Computed values

[DFT (PBEsol)] Ba1 In1 (P-1): cell volume V (Z = 4) = 288.9 Å³
[DFT (r2SCAN)] rhombohedral LaGaO3 (R-3c): cell volume (hexagonal axes) = 354.9 Å³, number of formula units Z = 6, volume per atom = 11.83 Å³
[DFT (r2SCAN)] Bi1 Br1 Ca4 Te2 (Cccm): cell volume V = 1036 Å³, number of formula units Z = 4
[r²SCAN+U] F8 Ni2 Yb1 (C2): cell volume (Z = 2) = 256.5 Å³
[r²SCAN+rVV10] La5RhSe4 (I4/mmm): unit-cell volume (20 atoms) = 557.0 Å³
[GFN1-xTB (tight binding)] C1 Si6 Sn1 (P-42m): cell volume = 157.7 Å³, number of atoms in the cell = 8, volume per atom = 19.72 Å³
[DFT (r2SCAN)] Mn1 O4 Ti1 (P21212): unit cell volume = 115.6 Å³, number of atoms in the cell = 12, volume per atom = 9.630 Å³
[DFT (r2SCAN)] Hf1 Mn3 N5 Sr1 (R3m): volume of the unit cell (hexagonal axes) = 371.7 Å³, number of formula units Z = 3
[SevenNet-0 (machine-learned potential)] Cu1 Ga1 La1 Ni1 (R3m): volume of the unit cell (hexagonal axes, Z = 3) = 226.7 Å³
[r²SCAN+D3(BJ)] As1 Ge1 Se1 (Pnna): unit cell volume = 615.5 Å³, number of atoms in the cell = 24
[MACE-MPA-0 (machine-learned potential)] Cd3Zn3S2Se4 (Cm): cell volume V (24 atoms) = 614.7 Å³
[DFT (PBEsol)] TiTaC2 (R-3m): unit cell volume (hexagonal axes, Z = 3) = 125.6 Å³
[PET-OMAD-S (machine-learned potential)] Sb (P63/mmc): cell volume V (2 atoms) = 56.91 Å³, volume per atom = 28.45 Å³
[optB88-vdW] monoclinic ThC2: unit cell volume = 187.9 Å³, number of formula units Z = 4
[vdW-DF-C09] Ge1 Si1 Sn2 (Cm): cell volume V = 228.1 Å³, number of formula units Z = 2
[SevenNet-l3i5+D3(BJ) (machine-learned potential)] Rb2ReI6 (Fm-3m) (remark: not the ground state): cell volume = 1391 Å³, number of atoms in the cell = 36